| Crystal | Space group | Case | Functional | Remark | Result |
|---|---|---|---|---|---|
| Nb₆SnGeC₂ | No. 38 | - | MS-B86bl | - | formation energy -0.52 eV/atom |
| CoPdPt₂O₆ | No. 65 | evaluated at temperature T = 600 K | r²SCAN+U | - | lattice thermal conductivity (a) 9.8 W/(m K); lattice thermal conductivity (b) 8.5 W/(m K); lattice thermal conductivity (c) 16 W/(m K) |
| Sr₂Pd₄ZnSi₃ | No. 115 | - | r2SCAN | - | plasma energy (a) 5.1 eV; plasma energy (c) 3.6 eV |
| ordered Zr₀.₅Ti₁.₅C | No. 166 | - | r2SCAN | - | shear modulus 78 GPa; Young's modulus 198 GPa |
| AlTaO₄ | No. 12 | evaluated at temperature T = 600 K | r2SCAN | - | cubic forces at classical thermal displacements percent of harmonic 17; four phonon percent of heat carrying phonons scattering 7; tunnelling percent of conductivity 7 |
| Ru(0001) on a Li₃PO₄(010) substrate | - | - | r²SCAN+rVV10 | - | spacing 2.38 Å |
| Ti₆Fe₂Co₃Ir | No. 107 | -1.5% isotropic strain within the (110) plane | r2SCAN | doubtful | magnetic moment 0.30 μB/atom |
| Rh₄Zn₃Sn | No. 166 | - | r2SCAN | - | electrons per atom (filled shells, Rh 4d) 8.7; band centre from the Fermi level (filled shells, Rh 4d) -2.27 eV; electrons per atom (filled shells, Zn 3d) 10; band centre from the Fermi level (filled shells, Zn 3d) -6.97 eV; electrons per atom (filled shells, Sn 5s) 1.3; band centre from the Fermi level (filled shells, Sn 5s) -8.61 eV |